First-principles data

Crystal; Space group; System; expt.; Method; Result
BP; P6₃/mmc, hexagonal; freestanding sheet, number of layers: 2; -; DFT (LDA); cleavage energy E_cl 0.17 J m-2
Na₂TlGaTe₄; I4̄2m, tetragonal; -; -; r²SCAN+rVV10; magnetization M 0.00 Bohr magnetons per atom
Ba₂CoFe₂O₇; P4̄2₁m, tetragonal; -; -; r²SCAN+U; "crystal density 4.73 g cm⁻³; energy above the convex hull of competing phases 63 meV/atom"
4H-BaMnO₃; -; -; BaMnO3 (β, hexagonal, P63/mmc): density 6.11 g/cm³ (X-ray density); DFT-HSE06; "calculated direct band gap 3.48 eV; crystal density 6.33 g cm⁻³; energy above the convex hull of competing phases 23 meV/atom"